Simulation summary

ZrS2 (P21/c) by LDA → cell volume V (12 atoms) 230.8 Å³
delafossite AgTaN2 (R-3m) by r2SCAN+rVV10 → unit cell volume (hexagonal axes, Z = 3) 159.8 Å³
Hf2NbGa (P4/mmm) by r2SCAN → cell volume (Z = 1) 76.48 Å³, volume per atom 19.12 Å³
AgCo2Sn4 (R-3m) by r2SCAN → cell volume (hexagonal axes) 410.8 Å³, number of atoms in the cell 21, volume per atom 19.56 Å³
K6IrCrF12 (R-3m) by PET-OMat-S+D3(BJ) (machine-learned potential) → cell volume V (hexagonal axes) 1051 Å³, number of formula units Z 3
Pb2Sb2Te5 (P-3m1) by HSE06+D3 → cell volume 281.1 Å³, number of atoms in the cell 9, volume per atom 31.23 Å³
CoNi2Fe3 (C2/m) by EAM (force field) → unit cell volume 136.3 Å³, number of formula units Z 2, volume per atom 11.36 Å³
VCoPt2 (P4/mmm) by r2SCAN → unit cell volume (Z = 1) 55.12 Å³
Yb2CH2 (P-3m1) by r2SCAN → volume of the conventional unit cell 65.75 Å³, number of formula units Z 1, volume per atom 13.15 Å³
SrCa2BiN3 (C2/m) by HSE06 → unit-cell volume 598.9 Å³, number of formula units Z 4, volume per atom 21.39 Å³
Cu2Cl3 (Cc) by r2SCAN+U → unit-cell volume 435.8 Å³, number of atoms in the cell 20, volume per atom 21.79 Å³
In2AlAsSb2 (Cm) by SevenNet-0 (machine-learned potential) → cell volume (12 atoms) 382.6 Å³, volume per atom 31.89 Å³
ScBiO3 (Cc) by MACE-MPA-0 (machine-learned potential) → unit cell volume (40 atoms) 572.4 Å³
Ag2HgI4 (I-42m) by SevenNet-l3i5 (machine-learned potential) → unit cell volume 570.6 Å³, number of formula units Z 2
AgBiO2 (P6_3/mmc) by LDA → volume of the unit cell 143.2 Å³, number of formula units Z 2
SrAgAl (P6_3/mmc) by r2SCAN → unit cell volume 162.3 Å³, number of formula units Z 2
LiCr2VO6 (R3) by PBE → cell volume (hexagonal axes, 30 atoms) 289.8 Å³
WSSe (P-3m1) by PET-MAD-S 1.6+D3(BJ) (machine-learned potential) → volume of the unit cell 231.4 Å³, number of formula units Z 4
zinc-blende InSb (F-43m) by PBE → volume of the unit cell 292.3 Å³, number of formula units Z 4
Hg8Cd7PdO16 (P2_1/c) by HSE06 → cell volume V 1059 Å³, number of formula units Z 2
Ta6AuSb (P-4m2) by HSE06 → unit cell volume 288.2 Å³, number of atoms in the cell 16
GeSiO4 (F-43m) by PBEsol → volume of the conventional unit cell 453.6 Å³, number of formula units Z 4, volume per atom 18.90 Å³
NbZr2O6 (P-3m1) by r2SCAN → unit-cell volume (9 atoms) 96.73 Å³, volume per atom 10.75 Å³
Fe3In4 (C2/m) by PBEsol → cell volume V 254.8 Å³, number of formula units Z 2
Ca3Ga3TaSi2O14 (P321) by optB88-vdW → conventional cell volume 287.5 Å³, number of formula units Z 1
ZrCuAl (Imma) by r2SCAN+rVV10 → unit cell volume 193.4 Å³, number of atoms in the cell 12
HfNiCu (Cmmm) by r2SCAN → cell volume 172.1 Å³, number of formula units Z 4
delta-TiCu by PW91 → unit cell volume 28.50 Å³, number of atoms in the cell 2
YSc2AlN4 (C2/m) by PBE → volume of the conventional unit cell 187.4 Å³, number of atoms in the cell 16
Co2Rh5Pt (I4/mmm) by PET-OMat-S (machine-learned potential) → unit cell volume 217.4 Å³, number of atoms in the cell 16
Ir2Si (Fm-3m) by r2SCAN → cell volume V 176.5 Å³, number of formula units Z 4, volume per atom 14.71 Å³
Lu2ZnSb (Amm2) by PET-OMAD-S (machine-learned potential) → volume of the unit cell 184.6 Å³, number of atoms in the cell 8